DFT results

MgZn₂S₃ in Cc, (133̄) face
functional: r²SCAN
surface energy: 0.59 J/m²

Ho₂Al₃Si₂ in C2/m
functional: r²SCAN
bulk modulus: 95 GPa

Nb4AlC3 in P63/mmc, (0001) surface, ending in Nb over C
functional: r²SCAN
work function: 4.50 eV

Pd5PtZn6 in Immm
functional: r²SCAN
volume: 14.0 Å³ per atom

Y₂MgAu₄In in P4/mmm
functional: r²SCAN
mean Bader basin volume (Y): 14.5 Å³
mean Bader basin volume (Mg): 6.4 Å³
mean Bader basin volume (Au): 27.7 Å³
mean Bader basin volume (In): 19.9 Å³

ZnGePSb in Cc
functional: HSE
mean distance from Sb to its 4 nearest neighbours: 2.638 Å

CsNaCdS₂ in I4̄m2
functional: r²SCAN+rVV10 shifted to the HSE06 gap
refractive index at 589 nm (across c): 2.21
refractive index at 589 nm (along c): 2.17

CaPtO₃ in Cmcm
functional: PET-MAD, Reuss's bound at 300 K, on a structure that the potential relaxed and DFT didn't
bulk modulus: 151 GPa